| crystal | space group | system | functional | remark | result |
|---|---|---|---|---|---|
| tetragonal AgGaSiS4 | I-4 | Ni_Ga center | DD-RSH-CAM | - | trap level Et − Ev (0/+) 0.23 eV; donor ionization energy (0/+) 4.05 eV; acceptor ionization energy (-/0) 0.58 eV; trap depth Ec − Et (-/0) 3.69 eV |
| orthorhombic Ti3GeO8 | C222 | Nb_Ti center, Wyckoff position 4k (0.25, 0.25, 0.75) | DD-RSH-CAM | further charges may be stable | trap level Et − Ev (0/+) 4.47 eV |
| hexagonal BaZn(CO3)F2 | P6_3/m | V_Zn center | HSE06 | - | trap level Et − Ev (2-/-) 1.45 eV; trap depth Ec − Et (2-/-) 5.70 eV |
| wurtzite GaN | P63mc | Mn on Ga's site next to Zn on Ga's site | HSE06 | - | trap level Et − Ev (0/+) 0.87 eV; donor ionization energy (0/+) 2.33 eV; acceptor ionization energy (-/0) 1.32 eV; trap depth Ec − Et (-/0) 1.88 eV; trap level Et − Ev (2-/-) 2.29 eV; trap depth Ec − Et (2-/-) 0.91 eV |